Simulation summary

crystal; symmetry; theory; result
Ti2CuIn; P4/mmm; DFT (r2SCAN); "Drude plasma energy ħΩ_p 3.97 eV; Fermi velocity v_F (rms) 4.12 ×10⁵ m/s; electrical resistivity times electron MFP 14.0 ×10⁻¹⁶ Ω m²; smallest principal plasma frequency 2.87 eV; maximum plasma frequency 4.42 eV; resistivity scaling figure of merit ρλ for the best axis 11.2 ×10⁻¹⁶ Ω m²"
ordered Zr0.75Ti0.25; Imm2, No. 44; DFT (r2SCAN); "Drude plasma energy ħΩ_p 3.71 eV; Fermi velocity v_F (rms) 3.56 ×10⁵ m/s; electrical resistivity times electron MFP 14.2 ×10⁻¹⁶ Ω m²; smallest principal plasma frequency 3.56 eV; maximum plasma frequency 3.81 eV; resistivity scaling figure of merit ρλ for the best axis 13.8 ×10⁻¹⁶ Ω m²"
YIn2Sn2; Cmcm; DFT (r2SCAN); "Drude plasma energy ħΩ_p 5.52 eV; Fermi velocity v_F (rms) 8.18 ×10⁵ m/s; electrical resistivity times electron MFP 14.1 ×10⁻¹⁶ Ω m²; smallest principal plasma frequency 4.14 eV; maximum plasma frequency 6.22 eV; resistivity scaling figure of merit ρλ for the best axis 11.6 ×10⁻¹⁶ Ω m²"
Ni2ZnIn; Fm-3m, No. 225; DFT (r2SCAN); "Drude plasma energy ħΩ_p 6.88 eV; Fermi velocity v_F (rms) 6.89 ×10⁵ m/s; electrical resistivity times electron MFP 7.30 ×10⁻¹⁶ Ω m²"
Y2Cr2C3; C2/m; DFT (r2SCAN); "Drude plasma energy ħΩ_p 2.19 eV; Fermi velocity v_F (rms) 2.65 ×10⁵ m/s; smallest principal plasma frequency 1.50 eV; maximum plasma frequency 3.01 eV"
Rb3LiSc2Cl9; P-3m1, No. 164; r2SCAN+rVV10; "Drude plasma energy ħΩ_p 0.71 eV; Fermi velocity v_F (rms) 1.32 ×10⁵ m/s; electrical resistivity times electron MFP 138 ×10⁻¹⁶ Ω m²; smallest principal plasma frequency 0.42 eV; maximum plasma frequency 0.81 eV; resistivity scaling figure of merit ρλ for the best axis 107 ×10⁻¹⁶ Ω m²"
ZrNbNiP; P21/m, No. 11; DFT (r2SCAN); "Drude plasma energy ħΩ_p 3.59 eV; Fermi velocity v_F (rms) 3.10 ×10⁵ m/s; electrical resistivity times electron MFP 12.8 ×10⁻¹⁶ Ω m²; smallest principal plasma frequency 2.31 eV; maximum plasma frequency 4.94 eV; resistivity scaling figure of merit ρλ for the best axis 6.95 ×10⁻¹⁶ Ω m²"
SrPdAu2Ge; Imm2; DFT (r2SCAN); "Drude plasma energy ħΩ_p 4.97 eV; Fermi velocity v_F (rms) 7.11 ×10⁵ m/s; electrical resistivity times electron MFP 14.8 ×10⁻¹⁶ Ω m²; smallest principal plasma frequency 4.57 eV; maximum plasma frequency 5.21 eV; resistivity scaling figure of merit ρλ for the best axis 13.6 ×10⁻¹⁶ Ω m²"
LaNbIr2Al; I-4m2, No. 119; DFT (r2SCAN); "Drude plasma energy ħΩ_p 3.37 eV; Fermi velocity v_F (rms) 2.71 ×10⁵ m/s; electrical resistivity times electron MFP 12.6 ×10⁻¹⁶ Ω m²; smallest principal plasma frequency 2.90 eV; maximum plasma frequency 3.58 eV; resistivity scaling figure of merit ρλ for the best axis 11.4 ×10⁻¹⁶ Ω m²"
Mg5AlSn4; P4/mmm, No. 123; DFT (r2SCAN); "Drude plasma energy ħΩ_p 8.53 eV; Fermi velocity v_F (rms) 13.1 ×10⁵ m/s; electrical resistivity times electron MFP 9.40 ×10⁻¹⁶ Ω m²; smallest principal plasma frequency 6.01 eV; maximum plasma frequency 9.54 eV; resistivity scaling figure of merit ρλ for the best axis 7.88 ×10⁻¹⁶ Ω m²"
SrLaPdAg; Amm2, No. 38; DFT (r2SCAN); "Drude plasma energy ħΩ_p 3.78 eV; Fermi velocity v_F (rms) 4.50 ×10⁵ m/s; electrical resistivity times electron MFP 16.2 ×10⁻¹⁶ Ω m²; smallest principal plasma frequency 3.34 eV; maximum plasma frequency 4.16 eV; resistivity scaling figure of merit ρλ for the best axis 13.9 ×10⁻¹⁶ Ω m²"
Sb4O6I; C2/m, No. 12; r2SCAN+rVV10; "Drude plasma energy ħΩ_p 0.88 eV; Fermi velocity v_F (rms) 1.50 ×10⁵ m/s; electrical resistivity times electron MFP 102 ×10⁻¹⁶ Ω m²; smallest principal plasma frequency 0.39 eV; maximum plasma frequency 1.15 eV; resistivity scaling figure of merit ρλ for the best axis 64.4 ×10⁻¹⁶ Ω m²"